Computed values

Compound & Symmetry & Method & Result \\
\hline
SnTiCd2O6 & R3 & BLYP & cell volume (hexagonal axes) 402.3 Å³; number of formula units Z 3 \\
Ga3InO6 & R-3 & MACE-MPA-0 (machine-learned potential) & cell volume (hexagonal axes) 646.5 Å³; number of formula units Z 6 \\
MgSr2NSb & P4/mmm & DFT (PBEsol) & cell volume 118.0 Å³; number of formula units Z 1 \\
K7Cu6Au22 & C2/m & r2SCAN meta-GGA & cell volume (70 atoms) 1476 Å³ \\
AlK4Ge & P4/nmm & r2SCAN meta-GGA & cell volume (Z = 2) 610.6 Å³ \\
Zr8AgAuIn2 & C2/m & HSE06 hybrid DFT & cell volume 523.2 Å³; number of atoms in the cell 24; volume per atom 21.80 Å³ \\
AlGa2Zr & P4/mmm & HSE06 hybrid DFT & cell volume (4 atoms) 68.37 Å³ \\
V3S2 & I4/mmm & BEEF-vdW & cell volume (Z = 2) 154.8 Å³ \\
ZrSi5C4Ge2 & P3m1 & HSE12s & cell volume 169.0 Å³; number of atoms in the cell 12 \\
Al3Sc2BN6 & P3m1 & MACE-MPA-0 (machine-learned potential) & cell volume (12 atoms) 133.9 Å³ \\
In7Sc & P4/mmm & r2SCAN meta-GGA & cell volume 196.6 Å³; number of formula units Z 1; volume per atom 24.57 Å³ \\
Ag2Sr3O4Br2 & I4/mmm & r2SCAN+rVV10 & cell volume (22 atoms) 400.8 Å³; volume per atom 18.22 Å³ \\
trigonal YOF & - & r2SCAN meta-GGA & cell volume (hexagonal axes, Z = 6) 236.0 Å³ \\
TlNa2KBr2Cl2 & P2/m & DFT (PBEsol) & cell volume 228.0 Å³; number of atoms in the cell 8 \\
Pt5ScAs & P4/mmm & vdW-DF3-opt1 & cell volume 113.1 Å³; number of atoms in the cell 7; volume per atom 16.15 Å³ \\
Ge7C & Pm & DFT-LDA & cell volume 151.0 Å³; number of formula units Z 1 \\